First-principles data

Task: estimate the r2SCAN result for a disordered solid solution of Ti<sub>0.25</sub>Hf<sub>0.75</sub>O<sub>2</sub> (P2<sub>1</sub>/c, monoclinic).
Answer: mixing enthalpy 18.3 meV per atom, interaction parameter Ω 0.293 eV per shared site, crystal density 8.84 g/cc and deviation from Vegard's law, (V − V<sub>Vegard</sub>)/V<sub>Vegard</sub> 0.7 %

Task: estimate the r2SCAN result for a disordered solid solution of Sc<sub>0.5</sub>Ca<sub>0.5</sub>Cu<sub>2</sub>Si<sub>2</sub> (I4/mmm, tetragonal).
Answer: mixing enthalpy 7.1 meV per atom, interaction parameter Ω 0.141 eV per shared site, crystal density 4.92 g/cc and deviation from Vegard's law, (V − V<sub>Vegard</sub>)/V<sub>Vegard</sub> -0.1 %

Q: What does r2SCAN give for a disordered solid solution of Ti<sub>0.5</sub>Sc<sub>0.5</sub>Pd<sub>2</sub>In (Fm-3m, cubic)?
A: The mixing enthalpy is -3.3 meV per atom, the interaction parameter Ω is -0.052 eV per shared site, the crystal density is 9.19 g/cc and the deviation from Vegard's law, (V − V<sub>Vegard</sub>)/V<sub>Vegard</sub> is 0.0 %.

Task: estimate the r2SCAN result for a disordered solid solution of Nb<sub>3</sub>Te<sub>0.5</sub>Pb<sub>0.5</sub> (Pm-3n, cubic).
Answer: mixing enthalpy -32.1 meV per atom, interaction parameter Ω -0.514 eV per shared site, spin magnetisation per atom 0.00 μB/atom, crystal density 9.91 g/cc and deviation from Vegard's law, (V − V<sub>Vegard</sub>)/V<sub>Vegard</sub> -0.1 %